Calculated properties

Calculations on cubic Ir7Mg4Sb6 (space group Im-3m) with r2SCAN yield a volume-specific absorption cross-section σ_abs/V of a small sphere in H₂O (400–700 nm) of 11 μm²/μm³ and a volume-specific absorption cross-section σ_abs/V of a small sphere in H₂O (700–1350 nm) of 4.3 μm²/μm³.